First-principles data

formula & space group & method & result \\
\hline
Pa3WN7 & No. 20 & DFT-r2SCAN & average volume of protactinium atoms by Bader partitioning 16.1 Å³; average volume of tungsten atoms by Bader partitioning 10.2 Å³; average volume of nitrogen atoms by Bader partitioning 13.0 Å³ \\
BaNiIO6 & No. 149 & DFT-r2SCAN & VB effective density of states at 300 K 1.8e+20 per cm³; valence-band separation E_v1 − E_v2 within the VBM spin channel 0.97 eV; splitting between the highest spin-up and highest spin-down valence states 0.68 eV \\
Ag2MgSiSe3S & No. 7 & DFT-r2SCAN & formation enthalpy -0.7 eV/atom \\
La2Ir2Si & No. 15 & DFT-r2SCAN & ratio of absorption cross-section to particle volume for a small sphere suspended in water at wavelengths of 400 to 700 nm 12 μm²/μm³; ratio of absorption cross-section to particle volume for a small sphere suspended in water at wavelengths of 700 to 1350 nm 4.9 μm²/μm³ \\